Simulation summary

Q: What does r2SCAN+U give for Na4Cu3FeO8 (R-3m, No. 166)?
A: The formation energy is -1.27 eV per atom.

Task: estimate the revPBE result for zircon-type YCrO4.
Answer: isotropic shear modulus 43.4 GPa, isotropic Young's modulus 116 GPa, isotropic Poisson's ratio 0.331, elastic constant C11 184 GPa, elastic constant C12 48.5 GPa and elastic constant C13 79.7 GPa

Task: estimate the r2SCAN result for Sc3Cu2Ag3 (P-62m, No. 189).
Answer: colour CIELAB (L*) 80, colour CIELAB (a*) -2, colour CIELAB (b*) 8 and colour CIELAB (C*) 8

Task: estimate the r2SCAN result for LaTi4N6 (Cmcm, No. 63).
Answer: colour CIELAB (L*) 66, colour CIELAB (a*) -3, colour CIELAB (b*) -6 and colour CIELAB (C*) 7